## tetragonal WSi2 (I4/mmm)
linear response in PBEsol results
electron-phonon interaction constant λ: 0.08

## cubic PdCuBe2 (Fm-3m, no. 225)
linear response in PBEsol results
electron-phonon interaction constant λ: 0.47

## rhombohedral Li3Ga4 (R3m, no. 160)
linear response in PBEsol results
electron-phonon interaction constant λ: 0.38

## alpha-tantalum hemicarbide
linear response in PBEsol results
electron-phonon interaction constant λ: 0.18